Computed values

According to DFT (r2SCAN), Ba$_6$Rh$_2$Pt (No. 162) has a net spin magnetic moment including spin–orbit interaction of 0.92 μB per formula unit.
At the DFT (r2SCAN) level, Co2BeSi (Fm-3m) shows a magnetization M of 0.0 μB/atom.
According to DFT (r2SCAN), AgMg2InS4 (Cm) has an elastic constant C$_{46}$ of 0.0 GPa.
According to PBEsol+DMFT, Mn2Ru3Zn (P-3m1) has a largest persistent d-electron local moment in the paramagnet of 3.011 μ_B and a maximum equal-time d-shell moment of 3.321 μ_B.
According to DFT-PBEsol, a Zr$_2$IrZn(010) slab (No. 11) (4.3 Å film) has a surface energy per unit area of 1.9 J/m^2.
According to DFT (r2SCAN), Cu$_2$BeSiS$_4$ (No. 31) (temperature: 300) has a phonon thermal conductivity along the c axis at 300 K from r2SCAN Boltzmann transport calculations of 10.01 W/m-K.
According to vdW-DF-C09, BaLa$_2$MnS$_5$ (No. 140) (no spin) has a calculated bandgap energy of 0.0 eV.
At the DFT (r2SCAN) level, an Ag$_6$BiF$_{12}$(010) slab (No. 2) (top layer a half layer of F, then Ag, a half layer of F and Ag) shows a calculated surface gap of 0.26 eV.
According to DFT (r2SCAN), ZnMoO4 (P-1) has an elastic constant C$_{11}$ of 130 GPa, an elastic constant C$_{12}$ of 65.8 GPa, an elastic constant C$_{13}$ of 45.7 GPa, an elastic constant C$_{22}$ of 124 GPa, an elastic constant C$_{23}$ of 55.5 GPa and an elastic constant C$_{33}$ of 94.7 GPa.
At the DFT (r2SCAN) level, ordered Cd$_{0.5}$Zn$_{0.5}$O (No. 194) shows a calculated bandgap energy of 0.9 eV.
According to BEEF-vdW, Cs2MnF2I4 (I4/mmm) has an enthalpy of formation of -1.7 eV per atom.
According to r2SCAN+rVV10, a stannite Cu$_2$CdSiTe$_4$(001) slab has a VBM depth below vacuum of 4.8 eV.
At the DFT (r2SCAN) level, Y$_2$Rh$_4$IrB$_4$ (No. 69) shows a reflectivity (450 nm) of 46 %, a reflectivity (550 nm) of 52 %, a reflectivity (633 nm) of 53 % and a reflectivity (650 nm) of 53 %.
According to PBEsol+DMFT, RuSF (No. 156) has a largest persistent d-electron local moment in the paramagnet of 0.281 μ_B, a maximum equal-time d-shell moment of 1.510 μ_B and a quasiparticle mass enhancement of 1.284.
According to DFT (r2SCAN), LaCo$_2$In$_5$ (No. 71) has a magnetization M of 0.0 μB/atom.
According to r2SCAN+U, the tin–vanadium anti-site defect pair in SnVO$_2$ (No. 12) (charge: 0) has an energy cost of swapping two nearby atoms of 1.16 eV.
According to DFT (r2SCAN), Gd$_2$SCl$_4$ (No. 15) (at 300 K) has a lattice thermal conductivity along the a axis within a single 100 nm grain of 0.73 W/m-K, a lattice thermal conductivity along the b axis within a single 100 nm grain of 0.76 W/m-K and a lattice contribution to the thermal conductivity along c within one grain of size 100 nm of 1.1 W/m-K.
At the r2SCAN with HSE06 band edges level, N on O's site in Sr2Zr7O16 (R-3) (site 6c at 0 0 0.43) (remark: further charges may be stable) shows a number of unpaired electrons (q = +3) of 0.00, a number of unpaired electrons (q = +2) of 1, a number of unpaired electrons (q = +1) of 0.00 and a number of unpaired electrons (q = -1) of 0.00.
At the DFT (r2SCAN) level, BiCuRuO$_5$ (No. 15) shows an enthalpy of formation of -1.0 eV per atom.
According to DFT (r2SCAN), Pd$_{15}$AuBi$_4$ (No. 123) has a Pd 4d PDOS per atom integrated over occupied states of 9.3, a DOS-weighted average of E − E$_F$ over occupied Pd 4d states of -2.74 eV, an Au 5d PDOS per atom integrated over occupied states of 9.7, a DOS-weighted average of E − E$_F$ over occupied Au 5d states of -3.94 eV, a Bi 6s PDOS per atom integrated over occupied states of 1.7 and a DOS-weighted average of E − E$_F$ over occupied Bi 6s states of -11.47 eV.
According to DFT (r2SCAN), Pt$_2$CoGe (No. 69) has a volume of 14 Å³/atom.
According to MACE-MPA-0 (machine-learned potential), VPd$_2$Ag (No. 123) has a softest optical mode frequency at q = 0 (negative if unstable) of 79.81 1/cm.
At the DFT (r2SCAN) level, NbSnBi (No. 70) shows a Re(ε) at 633 nm of 9.0 and an imaginary relative permittivity (2nk) at 633 nm of 27.
At the DFT (r2SCAN) level, Na$_3$GaP$_2$O$_8$ (No. 12) shows a density ρ of 3.532 g/cm³, an average nearest-neighbor distance of 1.720 Å, an a-axis length of 8.367 Å, a b-axis length of 5.284 Å, a c of 6.990 Å and a lattice angle β of the conventional cell of 90.63 °.